Computed values

According to r2SCAN+U, PbMn$_3$(CO$_3$)$_4$ (No. 155) has a formation energy of -1.77 eV/atom.
At the r2SCAN meta-GGA level, SrY$_2$Cl$_8$ (No. 123) shows an elastic Debye temperature of 259.6 K.
At the r2SCAN meta-GGA level, AlInNb$_2$O$_8$ (No. 3) (remark: doubtful) shows a mean electron effective mass of 1.72 m_e.
At the r2SCAN meta-GGA level, SrAu4S3 (R-3c) shows a volume of 22.7 Å³/atom.
At the r2SCAN+U+rVV10 level, SrMnCl$_4$ (No. 141) shows a field gradient Vzz (Sr) of 2.09 ×10²¹ V/m², a field gradient's asymmetry (Sr) of 0.00, a quadrupole coupling size (Sr) of 15.4 MHz, a highest NQR line (Sr) of 2.57 MHz, a field gradient Vzz (Mn) of -3.17 ×10²¹ V/m² and a field gradient's asymmetry (Mn) of 0.00.
At the r2SCAN+D3(BJ) level, SnP2O6F2 (P-3) shows a volume of 13.1 Å³/atom.
According to r2SCAN meta-GGA, thallium bismuth telluride (No. 166) has a shear modulus of 19 GPa and a Young's modulus of 47 GPa.
According to r2SCAN meta-GGA, Hf$_4$C$_3$P (No. 166) has a calculated band gap of 0.00 eV.
According to WC, the (10$\bar{1}$0) Ta$_2$Nb surface (No. 164) (8.0 Å thick film) (remark: doubtful: it includes the strain energy of another functional's geometry) has a surface energy of 2.89 J/m2.
At the HSEsol+SOC level, Zn$_3$Zr$_2$TiN$_6$ (No. 12) shows a calculated band gap of 1.95 eV.
At the rVV10 level, SrPbBr4 (C2/m) shows a volume of 35.9 Å³/atom.
According to HSE06 hybrid DFT, Fe on Ga's site next to Mg on Ga's site in wurtzite GaN (P63mc) has a binding energy (positive if they attract) (Fermi level at the valence band's top) of 0.47 eV, a binding energy (positive if they attract) (Fermi level at mid-gap) of 0.04 eV, a binding energy (positive if they attract) (Fermi level at the conduction band's bottom) of -0.40 eV and a binding energy (positive if they attract) (between neutral defects) of 0.47 eV.
At the r2SCAN meta-GGA level, Ni$_3$Ir (No. 25) shows a nearest neighbours (Ni–Ni) of 2.50 Å and a nearest neighbours (Ni–Ir) of 2.53 Å.
At the r2SCAN meta-GGA level, TaV$_2$Ru$_3$ (No. 123) shows an electrons per atom (filled shells, Ta 5d) of 3.9, a band centre from the Fermi level (filled shells, Ta 5d) of -2.47 eV, an electrons per atom (filled shells, V 3d) of 3.8, a band centre from the Fermi level (filled shells, V 3d) of -3.02 eV, an electrons per atom (filled shells, Ru 4d) of 7.3 and a band centre from the Fermi level (filled shells, Ru 4d) of -3.37 eV.
At the r2SCAN meta-GGA level, BaPd$_2$SnAs (No. 139) shows a volume of 22.6 Å³/atom.
At the r2SCAN meta-GGA level, Ba2Pd4In5 (Fmmm) shows a mean Bader basin volume (Ba) of 28.9 Å³, a mean Bader basin volume (Pd) of 25.3 Å³ and a mean Bader basin volume (In) of 23.8 Å³.